Simulation summary

compound & space group & theory & result \\
\hline
Ti4PdAu & P4/mmm & r²SCAN & volume of the conventional unit cell (Z = 1) 98.88 Å³ \\
monoclinic La$_{2}$NiSnO$_{6}$ & P2$_{1}$/c & r²SCAN & volume of the conventional unit cell 258.2 Å³; number of atoms in the cell 20 \\
tetragonal Ag$_{4}$SeO$_{5}$ & I4/m & PET-OMAD-S (machine-learned potential) & volume of the conventional unit cell 248.8 Å³; number of formula units Z 2 \\
15R-ZnS & R3m & GGA-PBEsol & volume of the conventional unit cell (hexagonal axes) 575.1 Å³; number of formula units Z 15 \\
trigonal RbScSbH & P3m1 & GGA-PBEsol & volume of the conventional unit cell (Z = 1) 120.7 Å³; volume per atom 30.19 Å³ \\
trigonal InSbSSe$_{2}$ & P3m1 & PET-OMAD-S+D3(BJ) (machine-learned potential) & volume of the conventional unit cell (5 atoms) 117.3 Å³ \\
tetragonal NdScGe & I4/mmm & SevenNet-0 (machine-learned potential) & volume of the conventional unit cell 299.8 Å³; number of atoms in the cell 12 \\
MgTaRh2 & P4/mmm & vdW-DF & volume of the conventional unit cell (4 atoms) 65.99 Å³ \\